Simulation summary

r²SCAN run on ordered Hg0.5Cd0.25Zn0.25S (space group I-42m) finished: electric field gradient Vzz at S = -2.08 ×10²¹ V/m², sulfur electric field gradient (EFG) asymmetry parameter = 0.61, absolute value of the nuclear quadrupole coupling constant of sulfur = 3.49 MHz, highest nuclear quadrupole resonance frequency of sulfur = 1.85 MHz
r²SCAN+rVV10 run on C9H8N2O2S (space group P21) finished: electric field gradient Vzz at S = 21.0 ×10²¹ V/m², sulfur electric field gradient (EFG) asymmetry parameter = 0.67, absolute value of the nuclear quadrupole coupling constant of sulfur = 35.3 MHz, highest nuclear quadrupole resonance frequency of sulfur = 18.9 MHz
r²SCAN+U run on Ca2UMoO6 (space group R3) finished: electric field gradient Vzz at Mo = 0.74 ×10²¹ V/m², molybdenum electric field gradient (EFG) asymmetry parameter = 0.00, absolute value of the nuclear quadrupole coupling constant of molybdenum = 0.393 MHz, highest nuclear quadrupole resonance frequency of molybdenum = 0.118 MHz
r²SCAN+rVV10 run on C3H6AuIN2S (space group P21/c) finished: electric field gradient Vzz at S = 19.8 ×10²¹ V/m², sulfur electric field gradient (EFG) asymmetry parameter = 0.44, absolute value of the nuclear quadrupole coupling constant of sulfur = 33.2 MHz, highest nuclear quadrupole resonance frequency of sulfur = 17.1 MHz, electric field gradient Vzz at I = 56.0 ×10²¹ V/m², iodine electric field gradient (EFG) asymmetry parameter = 0.05
r²SCAN run on ye'elimite (Ca4Al6O12(SO4)) (space group I-43m) finished: electric field gradient Vzz at Ca = 3.66 ×10²¹ V/m², calcium electric field gradient (EFG) asymmetry parameter = 0.00, absolute value of the nuclear quadrupole coupling constant of calcium = 3.61 MHz, highest nuclear quadrupole resonance frequency of calcium = 0.774 MHz, electric field gradient Vzz at Al = 0.66 ×10²¹ V/m², aluminum electric field gradient (EFG) asymmetry parameter = 0.00
r²SCAN+rVV10 run on Cs2Rb3KBr6 (space group C2/m) finished: electric field gradient Vzz at Cs = 1.38 ×10²¹ V/m², cesium electric field gradient (EFG) asymmetry parameter = 0.81, absolute value of the nuclear quadrupole coupling constant of cesium = 0.114 MHz, highest nuclear quadrupole resonance frequency of cesium = 0.023 MHz, electric field gradient Vzz at K = 0.35 ×10²¹ V/m², potassium electric field gradient (EFG) asymmetry parameter = 0.46
r²SCAN+U run on Sr2YMn2AlO7 (space group Ima2) finished: electric field gradient Vzz at Mn = 9.69 ×10²¹ V/m², manganese electric field gradient (EFG) asymmetry parameter = 0.22, absolute value of the nuclear quadrupole coupling constant of manganese = 77.3 MHz, highest nuclear quadrupole resonance frequency of manganese = 23.0 MHz, electric field gradient Vzz at Al = -2.67 ×10²¹ V/m², aluminum electric field gradient (EFG) asymmetry parameter = 0.03
r²SCAN run on Ag14AuAl (space group Amm2) finished: electric field gradient Vzz at Al = 0.19 ×10²¹ V/m², absolute value of the nuclear quadrupole coupling constant of aluminum = 0.664 MHz, highest nuclear quadrupole resonance frequency of aluminum = 0.199 MHz
r²SCAN+U run on Cu2CoF9 (space group C2/m) finished: electric field gradient Vzz at Cu = -0.96 ×10²¹ V/m², copper electric field gradient (EFG) asymmetry parameter = 0.08, absolute value of the nuclear quadrupole coupling constant of copper = 5.12 MHz, highest nuclear quadrupole resonance frequency of copper = 2.56 MHz, electric field gradient Vzz at Co = 23.1 ×10²¹ V/m², cobalt electric field gradient (EFG) asymmetry parameter = 0.11
r²SCAN run on Sr2RhAg3Sn4 (space group P-4m2) finished: electric field gradient Vzz at Sr = -0.81 ×10²¹ V/m², strontium electric field gradient (EFG) asymmetry parameter = 0.31, absolute value of the nuclear quadrupole coupling constant of strontium = 5.95 MHz, highest nuclear quadrupole resonance frequency of strontium = 0.984 MHz, electric field gradient Vzz at Rh = -0.12 ×10²¹ V/m², rhodium electric field gradient (EFG) asymmetry parameter = 0.00
r²SCAN run on RaTc2P2 (space group I4/mmm) finished: electric field gradient Vzz at P = -0.44 ×10²¹ V/m², phosphorus electric field gradient (EFG) asymmetry parameter = 0.00
r²SCAN+rVV10 run on SiTe (space group Cmc21) finished: electric field gradient Vzz at Si = -3.07 ×10²¹ V/m², silicon electric field gradient (EFG) asymmetry parameter = 0.62, electric field gradient Vzz at Te = -58.2 ×10²¹ V/m², tellurium electric field gradient (EFG) asymmetry parameter = 0.39
r²SCAN run on Ti2CoNiPt2Al2 (space group P-4m2) finished: electric field gradient Vzz at Al = -0.14 ×10²¹ V/m², aluminum electric field gradient (EFG) asymmetry parameter = 0.87, absolute value of the nuclear quadrupole coupling constant of aluminum = 0.488 MHz, highest nuclear quadrupole resonance frequency of aluminum = 0.132 MHz
r²SCAN run on CaGe3S4 (space group Cmcm) finished: electric field gradient Vzz at Ca = -0.60 ×10²¹ V/m², calcium electric field gradient (EFG) asymmetry parameter = 0.27, absolute value of the nuclear quadrupole coupling constant of calcium = 0.596 MHz, highest nuclear quadrupole resonance frequency of calcium = 0.127 MHz
r²SCAN+rVV10 run on K2Cd2PuTe4 (space group C2/m) finished: electric field gradient Vzz at K = 0.25 ×10²¹ V/m², potassium electric field gradient (EFG) asymmetry parameter = 0.10, absolute value of the nuclear quadrupole coupling constant of potassium = 0.369 MHz, highest nuclear quadrupole resonance frequency of potassium = 0.185 MHz, electric field gradient Vzz at Cd = -4.67 ×10²¹ V/m², cadmium electric field gradient (EFG) asymmetry parameter = 0.59
r²SCAN run on Zr6Zn5Ga (space group Immm) finished: electric field gradient Vzz at Ga = 0.18 ×10²¹ V/m², gallium electric field gradient (EFG) asymmetry parameter = 0.51, absolute value of the nuclear quadrupole coupling constant of gallium = 0.736 MHz, highest nuclear quadrupole resonance frequency of gallium = 0.383 MHz
r²SCAN run on SrAu2ZnAl (space group I-4m2) finished: electric field gradient Vzz at Sr = 3.79 ×10²¹ V/m², strontium electric field gradient (EFG) asymmetry parameter = 0.00, absolute value of the nuclear quadrupole coupling constant of strontium = 28.0 MHz, highest nuclear quadrupole resonance frequency of strontium = 4.66 MHz, electric field gradient Vzz at Zn = 1.29 ×10²¹ V/m², zinc electric field gradient (EFG) asymmetry parameter = 0.00
r²SCAN run on NaSiP (space group Cmcm) finished: electric field gradient Vzz at P = -7.38 ×10²¹ V/m², phosphorus electric field gradient (EFG) asymmetry parameter = 0.53
r²SCAN run on TaPtSi (space group P-62m) finished: electric field gradient Vzz at Ta = -15.0 ×10²¹ V/m², tantalum electric field gradient (EFG) asymmetry parameter = 0.27, absolute value of the nuclear quadrupole coupling constant of tantalum = 1152 MHz, highest nuclear quadrupole resonance frequency of tantalum = 245 MHz
r²SCAN run on GeSi2P4 (space group P-42m) finished: electric field gradient Vzz at Ge = -0.92 ×10²¹ V/m², germanium electric field gradient (EFG) asymmetry parameter = 0.00, absolute value of the nuclear quadrupole coupling constant of germanium = 4.34 MHz, highest nuclear quadrupole resonance frequency of germanium = 0.724 MHz, electric field gradient Vzz at Si = 0.27 ×10²¹ V/m², silicon electric field gradient (EFG) asymmetry parameter = 0.58
r²SCAN+rVV10 run on Cs2Rb3LiI6 (space group C2/m) finished: electric field gradient Vzz at Cs = 3.11 ×10²¹ V/m², cesium electric field gradient (EFG) asymmetry parameter = 0.54, absolute value of the nuclear quadrupole coupling constant of cesium = 0.258 MHz, highest nuclear quadrupole resonance frequency of cesium = 0.054 MHz, electric field gradient Vzz at Li = -0.062 ×10²¹ V/m², lithium electric field gradient (EFG) asymmetry parameter = 0.12
r²SCAN run on ScMgZrZn (space group P4mm) finished: electric field gradient Vzz at Zn = -1.15 ×10²¹ V/m², zinc electric field gradient (EFG) asymmetry parameter = 0.00, absolute value of the nuclear quadrupole coupling constant of zinc = 3.40 MHz, highest nuclear quadrupole resonance frequency of zinc = 1.02 MHz
r²SCAN run on Ba3Pd2Au3 (space group Cmcm) finished: electric field gradient Vzz at Pd = 9.34 ×10²¹ V/m², palladium electric field gradient (EFG) asymmetry parameter = 0.35, absolute value of the nuclear quadrupole coupling constant of palladium = 149 MHz, highest nuclear quadrupole resonance frequency of palladium = 43.7 MHz
r²SCAN+rVV10 run on Cs3Sr2Cl7 (space group I4/mmm) finished: electric field gradient Vzz at Sr = -0.79 ×10²¹ V/m², strontium electric field gradient (EFG) asymmetry parameter = 0.00, absolute value of the nuclear quadrupole coupling constant of strontium = 5.81 MHz, highest nuclear quadrupole resonance frequency of strontium = 0.969 MHz